{"compound": "CuSrTe3Y", "space_group": "Cmcm", "method": "r2SCAN+rVV10", "bulk modulus B_0 [GPa]": 43}
{"compound": "C2InNb5", "space_group": "Immm", "method": "r2SCAN meta-GGA", "bulk modulus B_0 [GPa]": 204}
{"compound": "Ba3Rh(CN)3", "space_group": "P63/m", "method": "r2SCAN meta-GGA", "bulk modulus B_0 [GPa]": 52}
{"compound": "FeMg2O6Sb", "space_group": "R3", "method": "r2SCAN+U", "bulk modulus B_0 [GPa]": 179}
{"compound": "As3N5", "space_group": "C2/c", "method": "PET-MAD-S 1.6 (machine-learned potential)", "bulk modulus B_0 [GPa]": 88}
{"compound": "HfPt2S2Se4", "space_group": "C2/m", "method": "HSE06+D3(BJ)", "bulk modulus B_0 [GPa]": 49}
{"compound": "CuSn3Zr5", "space_group": "P6_3/mcm", "method": "r2SCAN meta-GGA", "bulk modulus B_0 [GPa]": 118}
{"compound": "Ga2O3", "space_group": "R3m", "method": "r2SCAN meta-GGA", "bulk modulus B_0 [GPa]": 212, "measured": "Ga2O3 (β, C2/m): bulk modulus 185 GPa (single crystal)"}